Calculated properties

Q: What does r2SCAN+D4 give for Nd2(C2H10N2)(SO4)4 (space group No. 2)?
A: The conventional cell volume (36 atoms) is 370.8 Å³ and the volume per atom is 10.30 Å³.

Q: What does r²SCAN give for WZrTa2Ge2 (space group No. 107)?
A: The unit cell volume is 210.3 Å³ and the number of formula units Z is 2.

Task: estimate the r2SCAN+U result for LiMn3O6 (space group No. 58).
Answer: volume of the unit cell 196.4 Å³ and number of formula units Z 2

Q: What does r2SCAN+rVV10 give for In2Se3 (space group No. 164)?
A: The volume of the unit cell is 129.3 Å³, the number of atoms in the cell is 5 and the volume per atom is 25.87 Å³.